Simulation summary

r2SCAN+rVV10 run on BaSrCa2Se4 (111) surface (P2/m), BaSrCa2Se4-terminated, with BaSrCa2Se4 beneath finished: calculated gap at face = 2.32 eV
DFT (r2SCAN) run on RbNdW2O8 (001) surface (C2/c), O-terminated, with O and O beneath (remark: 4f levels left out) finished: calculated gap at face = 3.83 eV
DFT (r2SCAN) run on keutschite (AgCu2AsS4), (001) slab, terminated by half a plane of Cu, with 2 S beneath finished: calculated gap at face = 0.41 eV
DFT (r2SCAN) run on MgIn2F4 (110) surface (C2/c), In-terminated, with F beneath finished: calculated gap at face = 1.51 eV
r2SCAN+rVV10 run on ScSbTe3 (Pnma), (102) surface, ending in Te over Sc finished: calculated gap at face = 0.66 eV